Simulation summary

Crystal, Symmetry, System, Functional, Remark, Result
a-Si₂₃.₄Ba₁₄.₉O₆₁.₇, -, -, r2SCAN+rVV10, a learned potential made the glass, ⟨Z*⟩ of Ba 2.62 e; ⟨Z*⟩ of O -1.80 e; ⟨Z*⟩ of Si 3.08 e
Mg on a β-Ga₂O₃(001) substrate, -, -, r2SCAN with HSE06 band edges, this method failed its lab check, Ec − EF at the interface -0.05 eV; EF − Ev at the interface 4.23 eV
2D heterostructure PbI₂/In2Se3-up, -, -, HSE06 with r2SCAN's spin-orbit shift, -, computed band gap of the bottom layer 1.50 eV; computed band gap of the top layer 2.54 eV
Cs₂Li₂P₂S₆, No. 12, -, HSE06, -, computed Eg^dir 3.84 eV; computed band-gap energy (incl. SOC) 3.65 eV
La₂HfRuO₆ (lanthanum hafnium ruthenium oxide), No. 14, (011) facet, r2SCAN, may be polar, γ_surf 1.6 J/m2
Ba2CaPd3O6, Fmmm, "Pd vacancy, site 16n at 0.16 0 0.15", HSE06, further charges may be stable, (−1/−2) thermodynamic transition level above the valence band edge 0.54 eV; (−1/−2) thermodynamic transition level below the conduction band edge 2.52 eV
spinel CoRh₂O₄, -, -, r2SCAN+U, -, ratio of bulk to shear moduli (K/G) 3.27; longitudinal elastic wave velocity (vl) 6.34 km s⁻¹; transverse sound velocity 2.95 km s⁻¹; average sound velocity 3.33 km s⁻¹; Debye temperature 444 K; κ_min 1.4 W/mK
PbTiF₆ (lead titanium fluoride), No. 225, -, PET-MAD-S 1.6 (machine-learned potential), -, V/N 20 Å³ per atom
MgZrO₃ (magnesium zirconium oxide), No. 148, -, HSE06, -, computed Eg^dir 6.24 eV
CuAl2-type Ta₂B(101)–Sr(111) interface, -, -, r2SCAN+rVV10, -, ideal work of separation (W_sep) 2.04 J/m2; work of adhesion (lesser of the work of separation and twice the metal surface energy) 0.86 J/m2; Young's contact angle 0 °; interfacial spacing d 2.34 Å
Ca₃Ni₆IrB₂ (calcium nickel iridium boride), No. 166, -, r2SCAN, -, first-neighbor distance r(Ni–B) 1.99 Å; first-neighbor distance r(Ni–Ir) 2.65 Å; first-neighbor distance r(Ca–Ni) 2.89 Å; first-neighbor distance r(Ca–Ir) 2.98 Å
BaNbSbO₆, No. 8, -, r2SCAN, -, εs 13